According to r2SCAN meta-GGA, MnFe3O8 in C2/m has a theoretical density of 5.15 g cm⁻³, an energy relative to the most stable decomposition products of 74 meV/atom, a cohesive energy per atom of 4.82 eV per atom and a Fermi-level density of states of 0.18 per eV per atom.